{"compound": "MnFe2Co3Sn6", "space_group": "P2/m", "method": "r2SCAN", "EFG tensor eigenvalue Vzz for Mn [×10²¹ V/m²]": -4.86, "electric field gradient asymmetry η at the manganese nucleus": 0.54, "magnitude of the Mn quadrupole coupling constant [MHz]": 38.8, "frequency of the uppermost Mn NQR line [MHz]": 11.1}